DFT results

Q: What does DFT (PBE) give for yttrium orthoaluminate (space group No. 74)?
A: The unit cell volume (Z = 4) is 208.7 Å³.

Q: What does DFT (r2SCAN) give for B1 zirconium monocarbide?
A: The unit cell volume is 104.3 Å³ and the number of formula units Z is 4.

Q: What does MS0 give for Al2RhLi (space group No. 225)?
A: The unit cell volume is 214.6 Å³, the number of formula units Z is 4 and the volume per atom is 13.41 Å³.

Task: estimate the DFT (r2SCAN) result for Ac2BiO2 (space group I4/mmm).
Answer: unit cell volume 261.0 Å³ and number of formula units Z 2

Q: What does DFT (PBE) give for In4SiGe3O14 (space group No. 166)?
A: The unit cell volume (hexagonal axes, 66 atoms) is 704.0 Å³ and the volume per atom is 10.67 Å³.

Task: estimate the PBE+D3 result for B6N5Sb (space group Cm).
Answer: unit cell volume (Z = 2) 307.2 Å³

Task: estimate the DFT (PBE) result for Ga2NP (space group No. 156).
Answer: unit cell volume (4 atoms) 64.56 Å³

Task: estimate the DFT (r2SCAN) result for quartz (silicon dioxide) (space group No. 152).
Answer: unit cell volume (Z = 3) 113.6 Å³

Task: estimate the r²SCAN+rVV10 result for RuHfCu2S5 (space group No. 82).
Answer: unit cell volume 2546 Å³, number of atoms in the cell 144 and volume per atom 17.68 Å³

Q: What does DFT (r2SCAN) give for layered perovskite distrontium ruthenate (space group No. 139)?
A: The unit cell volume (Z = 2) is 192.1 Å³.

Q: What does DFT (PBE) give for CaK4Te3 (space group No. 140)?
A: The unit cell volume (32 atoms) is 1169 Å³.

Q: What does hybrid DFT (HSE06) give for GaPd2 (space group No. 140)?
A: The unit cell volume is 180.9 Å³ and the number of formula units Z is 4.

Q: What does HSEsol give for K2PdSe2 (space group Immm)?
A: The unit cell volume (Z = 2) is 263.1 Å³ and the volume per atom is 26.31 Å³.

Q: What does DFT (r2SCAN) give for Ce(SH)2Cl (space group P21/m)?
A: The unit cell volume (Z = 2) is 230.9 Å³.

Q: What does PET-OMat-S (machine-learned potential) give for ZrGeTe (space group No. 129)?
A: The unit cell volume (6 atoms) is 131.7 Å³ and the volume per atom is 21.95 Å³.

Q: What does r²SCANh give for SrBi2Nb8O8F32 (space group P2)?
A: The unit cell volume is 847.6 Å³ and the number of atoms in the cell is 51.

Q: What does PBE+D3(BJ) give for WHfS4 (space group P-6m2)?
A: The unit cell volume (6 atoms) is 115.6 Å³ and the volume per atom is 19.27 Å³.

Q: What does DFT (PBEsol) give for antimony(V) selenide (space group No. 43)?
A: The unit cell volume is 1668 Å³, the number of formula units Z is 8 and the volume per atom is 29.79 Å³.

Q: What does SevenNet-0 (machine-learned potential) give for AlTiBi2O6 (space group No. 38)?
A: The unit cell volume is 247.3 Å³, the number of formula units Z is 2 and the volume per atom is 12.36 Å³.

Task: estimate the DFT (PBEsol) result for InZnCaBa (space group No. 216).
Answer: unit cell volume (16 atoms) 483.7 Å³

Q: What does DFT (r2SCAN) give for Bi3O4I (space group No. 123)?
A: The unit cell volume (Z = 1) is 154.4 Å³.

Task: estimate the DFT (r2SCAN) result for V3Mo3Sb2 (space group R32).
Answer: unit cell volume (hexagonal axes) 373.5 Å³ and number of atoms in the cell 24

Q: What does MACE-MPA-0 (machine-learned potential) give for rock-salt lithium hydride?
A: The unit cell volume (8 atoms) is 63.87 Å³.

Q: What does DFT (PBE) give for TaNb2C3 (space group P-3m1)?
A: The unit cell volume is 67.29 Å³ and the number of atoms in the cell is 6.

Task: estimate the DFT (r2SCAN) result for ZnAuTa (space group No. 129).
Answer: unit cell volume 98.10 Å³, number of atoms in the cell 6 and volume per atom 16.35 Å³

Q: What does r²SCAN+U give for TlBiMoO6 (space group Fmm2)?
A: The unit cell volume is 534.2 Å³ and the number of atoms in the cell is 36.

Task: estimate the PET-OMAD-S (machine-learned potential) result for MoV2TaCN3 (space group No. 156).
Answer: unit cell volume (8 atoms) 75.71 Å³ and volume per atom 9.464 Å³

Q: What does PET-OMat-S (machine-learned potential) give for AlCoMnSi (space group No. 216)?
A: The unit cell volume is 178.8 Å³ and the number of atoms in the cell is 16.

Task: estimate the MACE-MPA-0 (machine-learned potential) result for AlInNSb (space group No. 160).
Answer: unit cell volume (hexagonal axes, 12 atoms) 264.3 Å³ and volume per atom 22.02 Å³

Q: What does vdW-DF2 give for iron germanide (space group No. 221)?
A: The unit cell volume (Z = 1) is 26.44 Å³.

Q: What does DFT (r2SCAN) give for Ni3Ta (space group No. 59)?
A: The unit cell volume (8 atoms) is 95.68 Å³.

Q: What does AM05 give for Ni2ZrSb (space group No. 194)?
A: The unit cell volume is 123.6 Å³ and the number of formula units Z is 2.